{"formula": "trigonal Ni6AuAg3Sn2", "sg": "P3m1", "xc": "PET-OMat-S (machine-learned potential)", "Voigt–Reuss–Hill shear modulus [GPa]": 37.62, "aggregate Young's modulus Y (VRH) [GPa]": 101.8, "C11 [GPa]": 167.1, "C12 [GPa]": 87.42, "C13 [GPa]": 84.51, "C33 [GPa]": 195.4}
{"formula": "amorphous Se", "xc": "r2SCAN+rVV10", "remark": "a learned potential made the glass; its conductivities tend to be high", "Cahill-Pohl minimum thermal conductivity at 300 K [W/m-K]": 0.22, "Cahill–Pohl κ_min in the high-temperature limit [W/m-K]": 0.22, "longitudinal sound speed c_L [km s⁻¹]": 1.93, "transverse acoustic velocity [km s⁻¹]": 1.01}
{"formula": "EuTiO3", "sg": "Pm-3m", "xc": "revPBE+D3", "computed band gap [eV]": 0.00}
{"formula": "orthorhombic Mg2OSe", "sg": "Pmmn", "case": "Tm replacing Mg, crystallographic site 2a located at 0.25, 0.25, 0.17", "xc": "r2SCAN with HSE06 band edges", "remark": "further charges may be stable", "emission bandwidth at 300 K for hole capture by a center of charge 0 [eV]": 0.39}